Q: What does Boltzmann equation in r2SCAN+rVV10 give for K2NaInSb2 [Cmce, orthorhombic]?
A: The share of the lattice thermal conductivity that is tunnelling between modes at 300 K by the Boltzmann equation in r2SCAN is 8.60 %, the ratio of the best direction's lattice thermal conductivity to the worst's at 300 K by the Boltzmann equation in r2SCAN is 2.08, the lattice thermal conductivity in its worst direction at 300 K by the Boltzmann equation in r2SCAN is 0.89 W/(m K), the mean width of the phonons, as a share of their frequency, at 300 K by the Boltzmann equation in r2SCAN is 1.63 % and the mean lattice thermal conductivity in r2SCAN with dispersion forces at 300 K is 1.5 W/(m K).

Task: estimate the r2SCAN+rVV10 result for C12H6O3 [C2/c, monoclinic].
Answer: mean Bader charge (C) 0.23 e, mean Bader charge (H) 0.11 e and mean Bader charge (O) -1.15 e

Q: What does r2SCAN+SOC give for electron transport in barite-type rubidium perchlorate?
A: The Seebeck coefficient at 600 K (doping 1e+18 per cm³) is -511 μV/K, the Seebeck coefficient at 600 K (doping 1e+19 per cm³) is -315 μV/K and the Seebeck coefficient at 600 K (doping 1e+20 per cm³) is -137 μV/K.

Q: What does r2SCAN+rVV10 with HSE06 band edges give for cubic PdCu3 (100) on a tetragonal BiOF (001) substrate (remark: this method failed a lab check: a barrier's change between two metals on one substrate)?
A: The hole barrier is 3.22 eV.

Task: estimate the HSE06 hybrid DFT result for Ga_Zn (site 2 of 2) in BaPdZn2 [R3m, rhombohedral] (1 in 16).
Answer: density of states within about 0.4 eV of the Fermi level 0.448 states/eV per atom

Q: What does r2SCAN+rVV10 give for cubic CaS (100) on a cubic BAs (110) substrate?
A: The work of separation is 0.334 J/m², the shortest distance across is 2.00 Å and the interface dipole is -1.13 eV.

Task: estimate the r2SCAN+rVV10 result for Ag5Br4F2 [C2/m, monoclinic].
Answer: interband ε2 (3 eV) 0.95 and interband ε2 (5 eV) 2.9

Task: estimate the r2SCAN meta-GGA result for AgAu8Zn2 [C2/m, monoclinic].
Answer: bulk modulus 138 GPa